DFT results

Calculations on a N interstitial adjacent to a Ta substitutional on Hf in monoclinic hafnium oxide with PBE0 (remark: Ta_Hf–N_i can rearrange into a lower defect; N_i can rearrange into a lower defect) yield a binding energy (positive if they attract) (Ta_Hf(+1) + N_i(+3) → Ta_Hf–N_i(+4)) of -0.15 eV, a binding energy (positive if they attract) (Ta_Hf(+1) + N_i(+2) → Ta_Hf–N_i(+3)) of -0.37 eV, a binding energy (positive if they attract) (Ta_Hf(+1) + N_i(+1) → Ta_Hf–N_i(+2)) of -0.17 eV and a binding energy (positive if they attract) (Ta_Hf(+1) + N_i(-1) → Ta_Hf–N_i(0)) of 0.55 eV.